{"compound": "Sc4TiN4", "space_group": "I4/m", "method": "r2SCAN meta-GGA", "L* value": 56, "CIELAB red-green coordinate a*": -1, "b* value": 2, "CIELAB chroma C*": 2}
{"compound": "Sc6GeTe5 (010)", "space_group": "C2/m", "system": "Te-terminated, with Te and 2 Sc beneath", "method": "r2SCAN meta-GGA", "tensile surface stress τ averaged over in-plane directions [N/m]": 1.1}
{"compound": "ZnGeO3", "space_group": "Pnma", "system": "at 600 K", "method": "r2SCAN meta-GGA", "lattice thermal conductivity κL in the a direction [W/m·K]": 3.7, "lattice thermal conductivity along the b axis [W/m·K]": 3.6, "phonon thermal conductivity parallel to c [W/m·K]": 3.4}
{"compound": "Sc2Cu3Au", "space_group": "P4mm", "method": "r2SCAN meta-GGA", "intraband plasma frequency [eV]": 4.23, "RMS Fermi velocity [×10⁵ m/s]": 5.64, "product of electrical resistivity ρ and carrier mean free path λ [×10⁻¹⁶ Ω m²]": 16.3, "minimum plasma frequency [eV]": 3.43, "maximum Drude plasma frequency [eV]": 4.58, "ρ0λ along the best axis [×10⁻¹⁶ Ω m²]": 14.3}
{"compound": "Ca2NiMnO6", "space_group": "P312", "system": "temp. 600 K", "method": "r2SCAN+U", "cubic-to-harmonic force ratio in percent at classical thermal displacements": 20, "% of heat-carrying phonon scattering from 4ph processes": 12, "coherences' conductivity κC as a percentage of total lattice thermal conductivity": 7}
{"compound": "BaIr2GaAs", "space_group": "I4mm", "method": "PBEsol+SOC", "phonon cutoff energy [meV]": 31}
{"compound": "Pd2Sn2S15", "space_group": "P1", "method": "the RPA on formation and cohesion (on r2SCAN's orbitals)", "remark": "from white Sn", "RPA energy of formation ΔEf [eV/atom]": -0.22}
{"compound": "L21 Pd2TiAl (110)", "system": "Pd2TiAl-terminated, with Pd2TiAl beneath", "method": "r2SCAN meta-GGA", "surface relaxation Δz of the outer Pd atoms (relative to the slab center, outward positive) [Å]": -0.12, "surface relaxation Δz of the outer Ti atoms (relative to the slab center, outward positive) [Å]": 0.04, "surface relaxation Δz of the outer Al atoms (relative to the slab center, outward positive) [Å]": -0.05}
{"compound": "Ra2FeWO6", "space_group": "I4/mmm", "method": "r2SCAN+U", "net magnetic moment μ [μ_B/atom]": 0.0}
{"compound": "LiAgAl2S4", "space_group": "I-4", "system": "S-site P (PS)", "method": "r2SCAN, against HSE06's band edges", "donor level below the CBM [eV]": 3.40, "acceptor energy level EA measured from the top of the valence band [eV]": 1.67, "ionisation energy of the defect's deepest level with respect to the closer band edge [eV]": 1.67, "photon energy at the acceptor emission maximum [eV]": 1.86, "classical energy barrier to non-radiative capture at the defect [eV]": 2.31}
{"compound": "La2Cu2O5", "space_group": "Pbam", "method": "rev-vdW-DF2", "electronic density of states near the Fermi level (within about 0.4 eV) [states/eV per atom]": 0.242}
{"compound": "In3P2As", "space_group": "Imm2", "method": "GGA-PBEsol", "lowest optical phonon frequency at Γ (imaginary shown as negative) [1/cm]": 56.06, "mean phonon thermal conductivity κph at a temperature of 300 K [W/m·K]": 36.17, "direction-averaged lattice contribution to the thermal conductivity at room temperature with every element isotopically pure [W/m·K]": 36.30}